Calculated properties

Formula  Symmetry  Theory  Remark  Result
Cr3B4  Immm  PBE+D3  -  unit cell volume 108.8 Å³; number of atoms in the cell 14; volume per atom 7.770 Å³
In4Al4SbAs7  P2  r2SCAN+rVV10  -  cell volume V 415.0 Å³; number of formula units Z 1; volume per atom 25.94 Å³
PdAuAgSn  I-4m2  PET-OMat-S (machine-learned potential)  doubtful: it relaxed to a cell whose proportions differ from the given one's by over 8%  cell volume V (8 atoms) 147.0 Å³
NaAgN2O4  Cm  PBE  -  cell volume V (Z = 2) 244.0 Å³
Pd  Fm-3m  PBEsol  -  volume of the unit cell (4 atoms) 58.31 Å³
Cu2GeAs2  I-42d  PET-OMat-S (machine-learned potential)  -  conventional cell volume 383.6 Å³; number of atoms in the cell 20
Bi2CuNbO6  P21/c  r2SCAN  -  unit cell volume (Z = 2) 278.8 Å³
In7Sn5  Pmm2  PBEsol  -  unit cell volume (12 atoms) 313.7 Å³
defect pyrochlore NaTaO3  -  LDA  -  volume of the conventional unit cell (80 atoms) 1099 Å³
Cs2CdTiO4  Pca2_1  r2SCAN+U  -  volume of the conventional unit cell (Z = 8) 1303 Å³
Rb2K2Sr3CaP4  Fmm2  PBEsol  -  cell volume (48 atoms) 1661 Å³
NaTl2BiF6  Fm-3m  HSE06  -  unit cell volume (40 atoms) 748.0 Å³
Ge5Si2C3  Cm  PBEsol  -  conventional cell volume (Z = 2) 278.7 Å³
Ti3Mo5  Im-3m  r2SCAN  -  unit cell volume (16 atoms) 250.3 Å³; volume per atom 15.64 Å³
Pd2Cu7  P-31m  r2SCAN  -  cell volume 111.2 Å³; number of atoms in the cell 9; volume per atom 12.35 Å³
Zr3Ti2Mn3  P6/mmm  r2SCAN  -  volume of the conventional unit cell 854.4 Å³; number of atoms in the cell 48
double perovskite Sr2ZnUO6  -  r2SCAN  -  unit cell volume (20 atoms) 277.0 Å³
Ca2YZn3  P4/mmm  optB88-vdW  -  volume of the conventional unit cell 141.6 Å³; number of formula units Z 1
Sr5Nb4O15  P321  r2SCAN  -  volume of the conventional unit cell (Z = 1) 320.4 Å³
ZnGeSi2N4  I-4  PET-OMat-S (machine-learned potential)  -  unit cell volume 184.4 Å³; number of atoms in the cell 16
B2Al2P3As  P3m1  r2SCAN+rVV10  -  cell volume V 131.9 Å³; number of atoms in the cell 8
Y2Fe15Ga2  R-3m  r2SCAN  -  conventional cell volume (hexagonal axes) 799.1 Å³; number of atoms in the cell 57
Fe9Pt2Pd  P4/mmm  EAM (force field)  -  unit cell volume (12 atoms) 146.1 Å³; volume per atom 12.17 Å³
TiNb4C4  Cm  r2SCAN  -  unit-cell volume (18 atoms) 219.4 Å³